Sr3AgBiO6 (space group R-3c) by r2SCAN -> electron effective mass 0.45 electron masses
Al5P2As3 (space group Imm2) by AM05 (remark: doubtful) -> electron effective mass 0.33 electron masses
orthorhombic Ba2 Bi1 K1 O5 (space group Immm), (010) biaxial strain, ε_∥ = -1.5%, ε_⊥ = 0 by HSE06 -> electron effective mass 0.69 electron masses
orthorhombic Ge1 N6 Sr7 (space group Pbcn) by r2SCAN -> electron effective mass 0.32 electron masses
tetragonal Mg1 O6 Ta2 (space group P42/mnm), +3% [110] uniaxial strain, lateral dimensions fixed by r2SCAN -> electron effective mass 1.75 electron masses
monoclinic ordered Zn0.5Cd0.5N2F2 (space group C2/m) by TASK -> electron effective mass 3.23 electron masses
monoclinic As1 Ba5 Bi1 O2 (space group Cm) by r2SCAN -> electron effective mass 0.76 electron masses
Rb3YCl6 (space group R-3) by PBEsol -> electron effective mass 0.50 electron masses